First-principles data

When NbLaBa2O6 (R-3, No. 148) (-0.8% biaxial strain in the (0001) plane) is calculated with HSE06+BSE (remark: doubtful), the electron–hole binding energy of the lowest direct excitonic state is 0.672 eV, the first bright exciton energy E_X is 4.305 eV and the refractive index at 589 nm including excitonic effects is 2.234. When HgB2C8N8 (P-3m1, No. 164) is calculated with HSE06+BSE, the electron–hole binding energy of the lowest direct excitonic state is 1.952 eV, the first bright exciton energy E_X is 5.621 eV and the refractive index at 589 nm including excitonic effects is 1.636. We ran HSE06+BSE on lithium peroxide (P42/mnm, No. 136) and found that its electron–hole binding energy of the lowest direct excitonic state is 3.846 eV and its first bright exciton energy E_X is 4.944 eV. We ran HSE06+BSE on hexagonal lanthanum oxide (+2% uniaxial strain along [1-100]) (remark: doubtful) and found that its electron–hole binding energy of the lowest direct excitonic state is 0.492 eV and its refractive index at 589 nm including excitonic effects is 2.209. Experiment gives unstrained La2O3 (P-3m1) a refractive index of 2.